Computed values

- tetragonal Ga2MnS4 (#82), start: r²SCAN: spin-polarised G0W0 from r2SCAN (with r2SCAN+U's spin-orbit coupling added) QP gap Eg (G0W0/r2SCAN, with spin-orbit interaction) 3.98 eV, exchange splitting of the conduction band edge from G0W0 on top of r2SCAN including spin-orbit coupling 0.00 eV, position of the lowest empty d state relative to the CBM from r²SCAN-based G₀W₀ with spin-orbit coupling 0.14 eV